Simulation summary

Crystal; Space group; Functional; Volume dependence of the magnetic moment, ∂ln m/∂ln V; Bulk modulus under hydrostatic loading [GPa]
MoMnNi2P4; Pmm2; r²SCAN; 3.28; 163